First-principles data

compound & symmetry & functional & remark & result \\
\hline
Zr₅CuSn₃ & P6₃/mcm & r2SCAN meta-GGA & - & optical reflectivity R at 450 nm 45 %; optical reflectivity R at 550 nm 48 %; optical reflectivity R at 633 nm 47 %; optical reflectivity R at 650 nm 46 % \\
ZrW₂TaSi₄ & C2/m & vdW-DF-cx & doubtful: it includes the strain energy of another functional's geometry & E_form -0.11 eV/atom \\
ScPt(110)/dimolybdenum carbide (010) & - & r2SCAN+rVV10 & - & ideal work of separation 3.39 J/m2; shortest interfacial contact distance 2.18 Å; CPD -0.46 eV \\
Ga₆N₃P₂As & Pm & MS-PBEl & - & electronic density of states near the Fermi level (within about 0.4 eV) 0.027 states/eV per atom \\